When orthorhombic Co₇Cu (space group Imm2, #44) is calculated with MACE-MPA-0 (machine-learned potential), the conventional cell volume (Z = 2) is 176.1 Å³.